formula & space group & case & functional & remark & result \\
\hline
orthorhombic BaMg₂Se₃ & Immm, No. 71 & p-type transport & r²SCAN with spin–orbit coupling & - & maximum power factor divided by relaxation time at 300 K 12 ×10¹⁰ W/(m K² s); maximum power factor divided by relaxation time at 600 K 33 ×10¹⁰ W/(m K² s); maximum power factor divided by relaxation time at 900 K 54 ×10¹⁰ W/(m K² s) \\
triclinic Ba₂Zn₇F₁₈ & P-1, No. 2 & CB electrons & r²SCAN with spin–orbit coupling & - & maximum power factor divided by relaxation time at 300 K 2.9 ×10¹⁰ W/(m K² s); maximum power factor divided by relaxation time at 600 K 8.1 ×10¹⁰ W/(m K² s); maximum power factor divided by relaxation time at 900 K 15 ×10¹⁰ W/(m K² s) \\
SrZrSi2O7 & P21/c & electrons & r²SCAN with spin–orbit coupling & The electrons are so heavy that they may hop rather than move in bands, which the calculation assumes & maximum power factor divided by relaxation time at 300 K 4.3 ×10¹⁰ W/(m K² s) \\
orthorhombic TlAlSiO₄ & Pnma, No. 62 & CB electrons & r²SCAN with spin–orbit coupling & - & maximum power factor divided by relaxation time at 300 K 3.1 ×10¹⁰ W/(m K² s); maximum power factor divided by relaxation time at 600 K 8.5 ×10¹⁰ W/(m K² s); maximum power factor divided by relaxation time at 900 K 15 ×10¹⁰ W/(m K² s) \\
cubic GaAl₃Sb₄ & P-43m, No. 215 & p-type transport & r²SCAN with spin–orbit coupling & The undoped crystal's own electrons and holes change the coefficient by 10 μV/K or more up to 10¹⁸ per cm³ at 900 K, and the second set's often at heavier doping and lower temperature too. Those values hang on the gap, and on giving electrons and holes the same relaxation time. r2SCAN usually makes a gap too narrow. HSE06 gives these bands a gap of 0.90 eV & peak relaxation-time-normalized power factor at 900 K with S at least 100 μV K⁻¹ in absolute value 34 ×10¹⁰ W/(m K² s) \\
monoclinic MgHgO₂ & C2/c, No. 15 & CB electrons & r²SCAN with spin–orbit coupling & - & peak relaxation-time-normalized power factor at 300 K with S at least 100 μV K⁻¹ in absolute value 3.8 ×10¹⁰ W/(m K² s); peak relaxation-time-normalized power factor at 600 K with S at least 100 μV K⁻¹ in absolute value 20 ×10¹⁰ W/(m K² s) \\
monoclinic LaBiO₄ & P2₁/c, No. 14 & p-type transport & r²SCAN with spin–orbit coupling & The undoped crystal's own electrons and holes change the coefficient by 10 μV/K or more up to 10¹⁸ per cm³ at 900 K, and the second set's often at heavier doping and lower temperature too. Those values hang on the gap, and on giving electrons and holes the same relaxation time. r2SCAN usually makes a gap too narrow. HSE06 gives these bands a gap of 2.23 eV & maximum power factor divided by relaxation time at 300 K 7.5 ×10¹⁰ W/(m K² s); maximum power factor divided by relaxation time at 600 K 10 ×10¹⁰ W/(m K² s); maximum power factor divided by relaxation time at 900 K 11 ×10¹⁰ W/(m K² s) \\
monoclinic Be₂Ge₂As₃P & C2, No. 5 & p-type transport & HSE06 with spin–orbit coupling & - & maximum power factor divided by relaxation time at 300 K 8.1 ×10¹⁰ W/(m K² s); maximum power factor divided by relaxation time at 600 K 29 ×10¹⁰ W/(m K² s); maximum power factor divided by relaxation time at 900 K 58 ×10¹⁰ W/(m K² s) \\
SmN & Fm-3m & holes & HSE06 & - & peak relaxation-time-normalized power factor at 300 K with S at least 100 μV K⁻¹ in absolute value 12 ×10¹⁰ W/(m K² s) \\
monoclinic CaAl₂SiO₆ & Cc, No. 9 & p-type transport & r²SCAN with spin–orbit coupling & The holes are so heavy that they may hop rather than move in bands, which the calculation assumes & maximum power factor divided by relaxation time at 300 K 8.5 ×10¹⁰ W/(m K² s); maximum power factor divided by relaxation time at 600 K 10 ×10¹⁰ W/(m K² s); maximum power factor divided by relaxation time at 900 K 10 ×10¹⁰ W/(m K² s) \\
CaBi2Te4 & R-3m & electrons & r²SCAN with spin–orbit coupling & The undoped crystal's own electrons and holes change the coefficient by 10 μV/K or more up to 10¹⁸ per cm³ at 300 K, up to 10¹⁹ at 600 K and up to 10¹⁹ at 900 K, and the second set's often at heavier doping and lower temperature too. Those values hang on the gap, and on giving electrons and holes the same relaxation time. r2SCAN usually makes a gap too narrow. HSE06 gives these bands a gap of 0.16 eV & maximum power factor divided by relaxation time at 300 K 3.5 ×10¹⁰ W/(m K² s); maximum power factor divided by relaxation time at 600 K 9.3 ×10¹⁰ W/(m K² s); maximum power factor divided by relaxation time at 900 K 15 ×10¹⁰ W/(m K² s) \\
orthorhombic Sr₂Zn₃O₅ & Immm, No. 71 & CB electrons & r²SCAN with spin–orbit coupling & The undoped crystal's own electrons and holes change the coefficient by 10 μV/K or more up to 10¹⁸ per cm³ at 900 K, and the second set's often at heavier doping and lower temperature too. Those values hang on the gap, and on giving electrons and holes the same relaxation time. r2SCAN usually makes a gap too narrow. HSE06 gives these bands a gap of 2.01 eV & maximum power factor divided by relaxation time at 300 K 2.3 ×10¹⁰ W/(m K² s); maximum power factor divided by relaxation time at 600 K 6.4 ×10¹⁰ W/(m K² s); maximum power factor divided by relaxation time at 900 K 12 ×10¹⁰ W/(m K² s) \\
CuBC4N4 & P-43m & electrons & HSE06 with spin–orbit coupling & - & maximum power factor divided by relaxation time at 300 K 24 ×10¹⁰ W/(m K² s); maximum power factor divided by relaxation time at 600 K 42 ×10¹⁰ W/(m K² s); maximum power factor divided by relaxation time at 900 K 48 ×10¹⁰ W/(m K² s) \\
orthorhombic SrMgF₄ & Cmc2₁, No. 36 & p-type transport & r²SCAN with spin–orbit coupling & The holes are so heavy that they may hop rather than move in bands, which the calculation assumes & maximum power factor divided by relaxation time at 300 K 15 ×10¹⁰ W/(m K² s); maximum power factor divided by relaxation time at 600 K 17 ×10¹⁰ W/(m K² s); maximum power factor divided by relaxation time at 900 K 16 ×10¹⁰ W/(m K² s) \\
Bi4SeS5 & C2/m & electrons & HSE06 with spin–orbit coupling & - & maximum power factor divided by relaxation time at 300 K 7.5 ×10¹⁰ W/(m K² s); maximum power factor divided by relaxation time at 600 K 20 ×10¹⁰ W/(m K² s); maximum power factor divided by relaxation time at 900 K 32 ×10¹⁰ W/(m K² s) \\
orthorhombic CdUO₄ & Cmmm, No. 65 & p-type transport & HSE06 with spin–orbit coupling & - & maximum power factor divided by relaxation time at 300 K 19 ×10¹⁰ W/(m K² s); maximum power factor divided by relaxation time at 600 K 27 ×10¹⁰ W/(m K² s); maximum power factor divided by relaxation time at 900 K 28 ×10¹⁰ W/(m K² s) \\
monoclinic PdSe₂ & C2/c, No. 15 & CB electrons & r²SCAN with spin–orbit coupling & The undoped crystal's own electrons and holes change the coefficient by 10 μV/K or more up to 10¹⁹ per cm³ at 300 K, up to 10²⁰ at 600 K and up to 10²⁰ at 900 K, and the second set's often at heavier doping and lower temperature too. Those values hang on the gap, and on giving electrons and holes the same relaxation time. r2SCAN usually makes a gap too narrow. HSE06 gives these bands a gap of 0.71 eV & maximum power factor divided by relaxation time at 300 K 20 ×10¹⁰ W/(m K² s); maximum power factor divided by relaxation time at 600 K 48 ×10¹⁰ W/(m K² s); maximum power factor divided by relaxation time at 900 K 72 ×10¹⁰ W/(m K² s) \\
tetragonal NbOCl₃ & P-42₁m, No. 113 & CB electrons & HSE06 with spin–orbit coupling & The electrons are so heavy that they may hop rather than move in bands, which the calculation assumes & maximum power factor divided by relaxation time at 300 K 5.6 ×10¹⁰ W/(m K² s); maximum power factor divided by relaxation time at 600 K 12 ×10¹⁰ W/(m K² s); maximum power factor divided by relaxation time at 900 K 16 ×10¹⁰ W/(m K² s) \\
CaBi2O4 & Imma & holes & r²SCAN with spin–orbit coupling & - & maximum power factor divided by relaxation time at 300 K 10 ×10¹⁰ W/(m K² s); maximum power factor divided by relaxation time at 600 K 21 ×10¹⁰ W/(m K² s); maximum power factor divided by relaxation time at 900 K 28 ×10¹⁰ W/(m K² s) \\
tetragonal Sr₃AlHO₄ & I4/mcm, No. 140 & CB electrons & r²SCAN with spin–orbit coupling & - & maximum power factor divided by relaxation time at 300 K 27 ×10¹⁰ W/(m K² s); maximum power factor divided by relaxation time at 600 K 57 ×10¹⁰ W/(m K² s); maximum power factor divided by relaxation time at 900 K 72 ×10¹⁰ W/(m K² s) \\
monoclinic K₂Cu₂GeS₄ & P2/c, No. 13 & p-type transport & r²SCAN with spin–orbit coupling & - & maximum power factor divided by relaxation time at 600 K 18 ×10¹⁰ W/(m K² s) \\
Mg4SnGe & R-3m & electrons & r²SCAN with spin–orbit coupling & The undoped crystal's own electrons and holes change the coefficient by 10 μV/K or more up to 10¹⁹ per cm³ at 300 K, up to 10¹⁹ at 600 K and up to 10²⁰ at 900 K, and the second set's often at heavier doping and lower temperature too. Those values hang on the gap, and on giving electrons and holes the same relaxation time. r2SCAN usually makes a gap too narrow. HSE06 gives these bands a gap of 0.13 eV & maximum power factor divided by relaxation time at 300 K 17 ×10¹⁰ W/(m K² s); maximum power factor divided by relaxation time at 600 K 61 ×10¹⁰ W/(m K² s); maximum power factor divided by relaxation time at 900 K 120 ×10¹⁰ W/(m K² s) \\
Sr2Sb2O2Se3 & C2/m & electrons & r²SCAN with spin–orbit coupling & The undoped crystal's own electrons and holes change the coefficient by 10 μV/K or more up to 10¹⁸ per cm³ at 900 K, and the second set's often at heavier doping and lower temperature too. Those values hang on the gap, and on giving electrons and holes the same relaxation time. r2SCAN usually makes a gap too narrow. HSE06 gives these bands a gap of 1.12 eV & maximum power factor divided by relaxation time at 300 K 13 ×10¹⁰ W/(m K² s); maximum power factor divided by relaxation time at 600 K 36 ×10¹⁰ W/(m K² s); maximum power factor divided by relaxation time at 900 K 59 ×10¹⁰ W/(m K² s) \\
orthorhombic GaAlO₃ & Pna2₁, No. 33 & CB electrons & HSE06 with spin–orbit coupling & - & maximum power factor divided by relaxation time at 600 K 6.7 ×10¹⁰ W/(m K² s); maximum power factor divided by relaxation time at 900 K 12 ×10¹⁰ W/(m K² s) \\